First-principles data

Calculations on FeGa₃ in P4₂/mnm, No. 136 with r²SCAN yield a volume of the unit cell (Z = 4) of 248.3 Å³ and a volume per atom of 15.52 Å³.